## Ce2SCl4 (C2/c, #15)
r²SCAN+U shifted to the HSE06 gap results
refractive index extrapolated to infinite wavelength: 1.93
high-frequency dielectric constant: 3.74
refractive index at 589 nm: 1.97
birefringence Δn at long wavelengths: 0.053
birefringence at a wavelength of 589 nm: 0.059
νd: 36

## Ca2PdNbO6 (P21/m)
r²SCAN shifted to the HSE06 gap results
refractive index extrapolated to infinite wavelength: 2.64
high-frequency dielectric constant: 6.95
refractive index at 589 nm: 3.76
birefringence Δn at long wavelengths: 0.386
birefringence at a wavelength of 589 nm: 2.057
lowest photon energy with direct absorption coefficient α_dir ≥ 1 μm⁻¹: 1.86 eV

## C12H14Cl4N4O2Pt (P-1, #2)
r²SCAN+rVV10 shifted to the HSE06 gap results
refractive index extrapolated to infinite wavelength: 1.87
high-frequency dielectric constant: 3.51
refractive index at 589 nm: 1.96
birefringence Δn at long wavelengths: 0.340
birefringence at a wavelength of 589 nm: 0.382
νd: 9.3

## HfEr2S5 (Pnma, #62)
r²SCAN shifted to the HSE06 gap results
refractive index extrapolated to infinite wavelength: 2.77
high-frequency dielectric constant: 7.67
refractive index at 589 nm: 2.99
birefringence Δn at long wavelengths: 0.048
birefringence at a wavelength of 589 nm: 0.062
lowest photon energy with direct absorption coefficient α_dir ≥ 1 μm⁻¹: 2.56 eV